| Compound | Space group | Case | Functional | Result |
|---|---|---|---|---|
| SrAuSn | P6̄m2, No. 187 | - | r²SCAN | principal EFG component Vzz at the Sr site -0.08 ×10²¹ V/m²; Sr quadrupolar asymmetry parameter ηQ 0.00; magnitude of the Sr quadrupole coupling constant 0.592 MHz; highest Sr NQR frequency 0.099 MHz; principal EFG component Vzz at the Sn site 14.9 ×10²¹ V/m²; Sn quadrupolar asymmetry parameter ηQ 0.00 |
| SnSb₂Te₄ (0001) [R3̄m]/RbCaF₃ (100) [Pm3̄m] heterostructure | - | - | r2SCAN+rVV10 with HSE06 band edges | barrier height for holes going from the film to the substrate 3.46 eV; barrier height for electrons going from the substrate to the film -5.04 eV |
| a-Si-La-O (cation ratio Si:La = 66:34) | - | - | a learned potential | mass density (ρ) 3.724 g/cm^3; number density 66.768 atoms/nm³; average cation coordination 5.030 |
| Nb₆VW | Amm2, No. 38 | - | r²SCAN | magnetic moment 0.00 μ_B/atom |
| Pnma TiSi(210) on Fm-3m HfC(100) | - | - | r2SCAN+rVV10 | interfacial work of separation 1.95 J/m^2; shortest distance across the interface 1.92 Å; work function of the film minus that of the substrate 0.28 eV |
| Nb₂Ir₂InSb | I4̄2d, No. 122 | for T = 300 K | r²SCAN | third-order force as a percentage of the second-order force for classical thermal displacements 13; percentage contribution of four-phonon processes to the scattering of heat-carrying phonons 4; percent of lattice heat conduction due to interband phonon tunneling 3 |
| Sc6ReO12 | R-3 | neutral He interstitial, 38-atom cell | r²SCAN | calculated widest band gap in the vicinity of the Fermi level 1.889 eV; calculated gap between the highest occupied and lowest unoccupied levels 0.435 eV |
| FeCo2Ni | Cmme | - | r²SCAN | Drude plasma frequency 6.53 eV; Fermi velocity vF (rms) 6.01 ×10⁵ m/s; ρ0λ product 9.38 ×10⁻¹⁶ Ω m²; ωp,min 6.42 eV; largest principal value of ωp 6.63 eV; product of resistivity and electron mean free path along the most favourable axis 8.68 ×10⁻¹⁶ Ω m² |